Calculated properties

Within PET-OMat-S (machine-learned potential), Sr2FeO4 in I4/mmm is found to have a volume of the conventional unit cell (14 atoms) of 190.9 Å³.
In$_{7}$NP$_{6}$ in R3m was studied in PET-OMat-S (machine-learned potential), where its volume of the unit cell (hexagonal axes) equals 1046 Å³ and its number of formula units Z equals 3.
Within EAM (force field), Fe2Pt2Ni3 in C2/m is found to have a cell volume V (14 atoms) of 164.1 Å³.
Within PET-MAD-S 1.6 (machine-learned potential), TiS in Cmcm is found to have a unit cell volume (8 atoms) of 119.4 Å³.